Formula; Symmetry; Theory; Remark; Result
monoclinic ZrTi2Mn9; C2/m, #12; r²SCAN; -; unit-cell volume (24 atoms) 354.0 Å³
cubic Co4HfAl3; Im-3m, #229; LDA; doubtful; unit-cell volume (16 atoms) 190.6 Å³
Al23B50; P-1; r²SCAN; -; "unit-cell volume 624.2 Å³; number of formula units Z 1; volume per atom 8.550 Å³"
monoclinic CrPO4; C2/m, #12; r²SCAN; -; "unit-cell volume 501.1 Å³; number of formula units Z 8; volume per atom 10.44 Å³"
hexagonal VB2; -; PET-OMat-S (machine-learned potential); -; "unit-cell volume 23.60 Å³; number of atoms in the cell 3"
orthorhombic MnNb2O6; Pbcn, #60; HSE06; -; "unit-cell volume 423.4 Å³; number of atoms in the cell 36; volume per atom 11.76 Å³"
triclinic Co2Fe3V(PO4)6; P1, #1; r2SCAN+U; -; "unit-cell volume 430.6 Å³; number of formula units Z 1"
monoclinic SiH3Cl; P21/c, #14; r2SCAN+D4; -; unit-cell volume (20 atoms) 326.0 Å³
monoclinic Li4Si2Se5S; Cm, #8; PBEsol; -; "unit-cell volume 528.8 Å³; number of atoms in the cell 24; volume per atom 22.03 Å³"
tetragonal PtS; P42/mmc, #131; r²SCAN; -; "unit-cell volume 74.68 Å³; number of atoms in the cell 4"
tetragonal PrMo2Si2C; P4/mmm, #123; r²SCAN; -; unit-cell volume (Z = 1) 97.02 Å³
zinc-blende InP; F-43m, #216; RPBE; -; "unit-cell volume 216.8 Å³; number of atoms in the cell 8"